Simulation summary

Crystal; Symmetry; Method; Result
Ti₃Rh₃Ga₂; No. 160; r2SCAN; "J_s 0.30 T; electron spin polarisation at ε_F -33 %"
LiEuAsS₃; No. 14; r2SCAN; "J_s 0.63 T; electron spin polarisation at ε_F 80 %"
La₅ZnGe₂; No. 140; r2SCAN; "J_s 0.035 T; electron spin polarisation at ε_F -1 %"
Ni₉InGa₂; No. 123; r2SCAN; "J_s 0.23 T; electron spin polarisation at ε_F -62 %"
C20H28CoNa2O26; P-1; r²SCAN+U+rVV10; J_s 0.049 T
C₂H₇CeO₈S; No. 2; r²SCAN+rVV10; J_s 0.064 T
CeYS3; Pnma; r2SCAN; J_s 0.10 T
Ba₂MgGa₃; No. 44; r2SCAN; "J_s 0.002 T; electron spin polarisation at ε_F 43 %"
HfZrFeNi; F-43m; r2SCAN; "J_s 0.25 T; electron spin polarisation at ε_F -16 %"
EuAg2Zn3; P6/mmm; r2SCAN; "J_s 0.74 T; electron spin polarisation at ε_F 34 %"
KCrF₆; No. 148; r²SCAN+U; J_s 0.11 T
Ba2Zn2Ga; C2/m; r2SCAN; "J_s 0.035 T; electron spin polarisation at ε_F 14 %"
La₄FeOS₆; No. 186; r2SCAN; J_s 0.18 T
Mn₇W(PO₄)₁₂; No. 1; r²SCAN+U; "J_s 0.074 T; electron spin polarisation at ε_F -92 %"
GaUI4; C2/m; r²SCAN+rVV10; J_s 0.14 T
CrSn₂Se₄; No. 55; r2SCAN; "J_s 0.17 T; electron spin polarisation at ε_F 30 %"
Rb₂U₃TcO₁₂; No. 166; r2SCAN; J_s 0.11 T
SrZnPdF₆; No. 149; r2SCAN; J_s 0.17 T
CuCrP₂Se₆ (copper chromium selenophosphate); No. 5; r²SCAN+rVV10; J_s 0.16 T
MnRh14Cu; P4/mmm; r2SCAN; "J_s 0.078 T; electron spin polarisation at ε_F 3 %"
BaCuV2O7; Pnma; r2SCAN; J_s 0.075 T
NaCaFeF6; P321; r²SCAN+U; J_s 0.47 T
Sc₅GaSb₂; No. 140; r2SCAN; "J_s 0.27 T; electron spin polarisation at ε_F 18 %"
Ni3Cu; R-3m; r2SCAN; "J_s 0.43 T; electron spin polarisation at ε_F -66 %"
Li2AgZrF8; I-4; r2SCAN; J_s 0.085 T
Sc₁₁Ag₄In₉; No. 65; r2SCAN; "J_s 0.008 T; electron spin polarisation at ε_F -3 %"
MnU₂O₂Se₃; No. 139; r2SCAN; "J_s 0.68 T; electron spin polarisation at ε_F 100 %"
CuCo₂Fe₃(PO₄)₆; No. 146; r²SCAN+U; J_s 0.083 T
SrLa₂Mn₃O₉; No. 164; r²SCAN+U; "J_s 0.73 T; electron spin polarisation at ε_F 100 %"
La₃GaSi₃; No. 44; r2SCAN; "J_s 0.067 T; electron spin polarisation at ε_F -6 %"
AgFeF5; C2/c; r²SCAN+U; J_s 0.46 T
CuSi₂₆C₂₇; No. 216; r2SCAN; J_s 0.00 T